At the rev-vdW-DF2 level, HfSi3C3Sn (P3m1) shows a conventional cell volume (Z = 1) of 110.7 Å³.